Calculated properties

Task: estimate the PBEsol+DMFT result for orthorhombic TiHf2CN2 in Imm2.
Answer: Sommerfeld parameter γ 4.584 mJ/(mol K²)

Task: estimate the r²SCAN result for tetragonal Pd2Y2O5 in P42/m.
Answer: constant-volume heat capacity (Cv, 50 K) 27.9 J/(mol K), constant-volume heat capacity (Cv, 100 K) 77.4 J/(mol K), constant-volume heat capacity (Cv, 200 K) 144.0 J/(mol K), constant-volume heat capacity (Cv, 298 K) 177.3 J/(mol K), constant-volume heat capacity (Cv, 600 K) 210.6 J/(mol K) and constant-volume heat capacity (Cv, 1000 K) 219.6 J/(mol K)

Q: What does r²SCAN give for CuSn with 2/10 substitution of Cu atoms by Ag and 2/10 substitution of Sn atoms by Zn (remark: it fails the test of stability)?
A: The relative formation volume is -1.37 %, the enthalpy of formation is 0.0056 eV/atom and the formation energy relative to competing phases is 0.0626 eV/atom.

Q: What does r²SCAN give for SrMgH4 in Cmc21?
A: The constant-volume heat capacity (Cv, 50 K) is 15.6 J/(mol K), the constant-volume heat capacity (Cv, 100 K) is 33.0 J/(mol K), the constant-volume heat capacity (Cv, 200 K) is 55.2 J/(mol K), the constant-volume heat capacity (Cv, 298 K) is 75.6 J/(mol K), the constant-volume heat capacity (Cv, 600 K) is 116.4 J/(mol K) and the constant-volume heat capacity (Cv, 1000 K) is 135.0 J/(mol K).

Q: What does PBEsol+DMFT give for tetragonal FeHf4 in I4/m (at 6 GPa)?
A: The Sommerfeld parameter γ is 16.595 mJ/(mol K²).

Q: What does r²SCAN give for Y4CoGa in C2/c?
A: The energy above the ground-state hull is 69 meV atom⁻¹, the cohesive energy per atom is 4.26 eV atom⁻¹, the total density of states (TDOS) at EF is 0.65 per eV per atom, the Sommerfeld parameter γ from the bare DOS at EF is 9.12 mJ/(mol K²) and the ρ is 5.13 g cm⁻³.

Q: What does PBEsol+DMFT give for tetragonal AlMoC in P4/nmm?
A: The Sommerfeld parameter γ is 3.756 mJ/(mol K²).

Task: estimate the r²SCAN result for tetragonal Fe2CaSi2B in P4/mmm.
Answer: energy above the ground-state hull 100 meV atom⁻¹, cohesive energy per atom 4.79 eV atom⁻¹, total density of states (TDOS) at EF 0.32 per eV per atom, Sommerfeld parameter γ from the bare DOS at EF 4.50 mJ/(mol K²) and ρ 4.40 g cm⁻³